Simulation summary

We ran optB86b-vdW on IrSi₃ in P6₃mc and found that its total magnetic moment per atom is 0.0 μB/atom.
We ran r2SCAN meta-GGA on TlH₂F₃ in C2/c and found that its average electron effective mass is 0.79 m0.
We ran r2SCAN shifted to the HSE06 gap on SnGe2Si in I-42d and found that its refractive index in the long-wavelength limit is 3.87, its high-frequency dielectric constant is 14.9, its refractive index at 589 nm is 5.71, its long-wavelength birefringence is 0.038, its birefringence at 589 nm is 0.190 and its energy at which direct absorption first reaches 1 per micrometre is 1.20 eV.
We ran r2SCAN+rVV10 on Na₂ScPuTe₄ in P2/m and found that its main component Vzz of the EFG tensor at Sc is -0.39 ×10²¹ V/m², its asymmetry parameter of the electric field gradient at Sc is 0.44, its magnitude of CQ(Sc) is 2.08 MHz and its highest Sc NQR frequency is 0.437 MHz.